DFT results

amorphous Si$_{0.53}$Al$_{0.47}$O$_{0.71}$N$_{0.71}$ | r2SCAN+rVV10 (remark: a learned potential made the glass) | mass density 2.969 g/cm^3 | E 176.725 GPa | average cation coordination number 4.150 | average bond distance 1.769 Å | energy of formation -2.064 eV/atom
Rb$_{3}$CdB$_{5}$O$_{10}$ (P2$_{1}$/c) | DFT (r2SCAN) | CBM effective mass 0.60 mₑ
ceria (CeO$_{2}$), (110) surface, terminated by half a plane of CeO$_{2}$ over CeO$_{2}$, from the bulk band edges | DFT (r2SCAN) | surface electron affinity 3.7 eV; vs experimental value: CeO2 (Fm-3m): surface electron affinity = 4 eV (from conduction band minimum versus vacuum)
La$_{2}$SiO$_{5}$ (I4$_{1}$/amd) | PET-MAD-S 1.6 (machine-learned potential) | VRH shear modulus G 47.87 GPa | Young's modulus E in the Hill approximation 127.2 GPa | elastic stiffness constant C$_{11}$ 216.8 GPa | elastic stiffness constant C$_{12}$ 114.9 GPa | elastic stiffness constant C$_{13}$ 88.21 GPa | elastic stiffness constant C$_{33}$ 140.0 GPa
LiSrPuCl$_{6}$ (P-31c) | r2SCAN+rVV10 | magnetic polarization J 0.24 T
Ni2GeSi (Pmc21) | r2SCAN+rVV10 | mean atomic volume 12 Å^3/atom
Cs$_{2}$MnGeBr$_{6}$ (Fm-3m) | hybrid DFT (HSE06) | max abs(m) in Mn atomic spheres 4.52 μ_B
Al$_{5}$P$_{4}$As (I-4m2) | PET-OMAD-S (machine-learned potential) (remark: without LO-TO splitting) | top zone-centre optical mode 466 cm⁻¹
CsRbPtH$_{2}$ (R3m) | r2SCAN+rVV10 | hull distance 24 meV per atom | atomisation energy per atom 2.83 eV/atom | ρ 4.71 g/cm^3 | formation energy E$_{f}$ calculated with spin–orbit coupling (SOC) -0.324 eV/atom
CuSeO3 (P21/c), at 300 K | r2SCAN+rVV10 | Λ$_{median}$ of heat-carrying phonons 33 nm | median speed of heat-carrying phonons 2.1 km/s | median heat-carrier lifetime 12 ps
La$_{6}$Co$_{2}$C (C2/m) | r2SCAN+rVV10 | product of resistivity and electron mean free path along the least favourable axis 40.1 ×10⁻¹⁶ Ω m² | spin polarization of the current 9 %
Y$_{2}$Ir$_{3}$Si$_{5}$ (Ibam) | DFT (r2SCAN) | 44 component of the elastic stiffness tensor in Voigt notation 93.5 GPa | 55 component of the elastic stiffness tensor in Voigt notation 46.2 GPa | 66 component of the elastic stiffness tensor in Voigt notation 93.0 GPa
Cs$_{3}$PS$_{3}$ (R3m), -0.75% uniaxial strain along [1-100] | DFT-PBEsol | lowest Γ-point phonon frequency excluding acoustic modes (imaginary reported as negative) 42.69 cm⁻¹ | direction-averaged optical dielectric constant 4.205 | directionally averaged long-wavelength refractive index 2.051
Sc$_{3}$Ag$_{2}$In (P4/mmm) | DFT-PBEsol | elastic stiffness constant C$_{33}$ 104.1 GPa | elastic stiffness constant C$_{44}$ 56.65 GPa | Poisson's ratio from the Hill-averaged bulk and shear moduli 0.318 | v$_{L}$ (polycrystal) 4.560 km/s | speed of sound (shear waves, polycrystal) 2.353 km/s | Θ$_{D}$ (elastic) 288.2 K
Mg$_{4}$LaGe$_{3}$ (P4/mmm) | DFT (r2SCAN) | compression modulus 61 GPa
MoAg4 (I4/mmm) | EAM (force field) | mean atomic volume 17 Å^3/atom
C8H10N16O5 (C2/c) | r2SCAN+rVV10 | VB1–VB2 splitting 0.00 eV
In5Ga2As7 (R3m) | hybrid DFT (HSE06) | calculated widest gap in the density of states around E$_{F}$ 0.353 eV | calculated HOMO-LUMO gap 0.353 eV
2H delafossite YCuO$_{2}$, at 300 K | DFT (r2SCAN) | ω at 50% κ$_{ph}$ accumulation 52 cm⁻¹ | ω at 90% κ$_{ph}$ accumulation 137 cm⁻¹
CaCu(AsO4)(OH) (P212121) | DFT (r2SCAN) | c-axis hole mass m$_{h}$,c 3.8 mₑ | m$_{h}$* (∥ b) 4.5 mₑ | hole effective mass along a 9.8 mₑ
Ca$_{2}$PtZn$_{3}$Ga$_{4}$ (P-4m2) | DFT (r2SCAN) | electric field gradient V$_{zz}$ at Ca 0.50 ×10²¹ V/m² | EFG asymmetry parameter η at the Ca site 0.95 | abs(C$_{Q}$) for Ca 0.489 MHz | max. NQR freq. (Ca) 0.095 MHz
SrSbS$_{2}$F (P4/nmm) | r2SCAN+rVV10 shifted to the HSE06 gap | n(0) 4.58 | high-frequency dielectric constant 21.0 | Δn(λ → ∞) 2.845 | birefringence at 589 nm 0.701 | direct optical absorption onset E$_{onset}$ at 1 μm⁻¹ 0.47 eV | calculated absorption onset relative to the band gap 0.00 eV
BiSb$_{3}$Te$_{6}$ (R-3m) | optB86b-vdW | mean atomic volume 33 Å^3/atom
InTi$_{5}$S$_{8}$ (C2/m) | DFT (r2SCAN) | average atomic basin volume of indium from Bader analysis 27.0 Å3 | average atomic basin volume of titanium from Bader analysis 9.3 Å3 | average atomic basin volume of sulfur from Bader analysis 23.7 Å3